DFT results

cerium manganese sulfide CeMn4S8 [R-3m] by r2SCAN meta-GGA → sulfur 3p band centre (filled states only, Fermi level at zero) -3.39 eV
Y6BiSe5 [C2/m] by r²SCAN+rVV10 → selenium 4p band centre (filled states only, Fermi level at zero) -5.21 eV
La4As2PTe [P2/m] by r²SCAN+rVV10 → tellurium 5p band centre (filled states only, Fermi level at zero) -3.69 eV
chromium tin selenide CrSnSe2 [R-3m] by r2SCAN meta-GGA → selenium 4p band centre (filled states only, Fermi level at zero) -3.00 eV
RbMnZrS3 [Cmcm] by r2SCAN meta-GGA → sulfur 3p band centre (filled states only, Fermi level at zero) -4.24 eV
LaScSe2 [R-3m] by r2SCAN meta-GGA → selenium 4p band centre (filled states only, Fermi level at zero) -4.79 eV
Y4SiAs2Se [I-4m2] by r2SCAN meta-GGA → arsenic 4p band centre (filled states only, Fermi level at zero) -2.47 eV, number of electrons in occupied 4p states per Se atom 4.6, selenium 4p band centre (filled states only, Fermi level at zero) -4.25 eV
Ba2GaAsP [Pmmn] by r²SCAN+rVV10 → arsenic 4s band centre (filled states only, Fermi level at zero) -10.26 eV, number of electrons in occupied 4p states per As atom 4.5, arsenic 4p band centre (filled states only, Fermi level at zero) -2.06 eV, number of electrons in occupied 3p states per P atom 4.2, phosphorus 3p band centre (filled states only, Fermi level at zero) -2.75 eV
ZrTeSe2 [P21/m] by r²SCAN+rVV10 → selenium 4p band centre (filled states only, Fermi level at zero) -3.09 eV
tin ditelluride [P63mc] by r²SCAN+rVV10 → tellurium 5p band centre (filled states only, Fermi level at zero) -2.32 eV
Hf4C2Te [R-3m] by r2SCAN meta-GGA → tellurium 5p band centre (filled states only, Fermi level at zero) -4.40 eV
barium scandium arsenide Ba2ScAs2 [Ibam] by r²SCAN+rVV10 → arsenic 4p band centre (filled states only, Fermi level at zero) -2.87 eV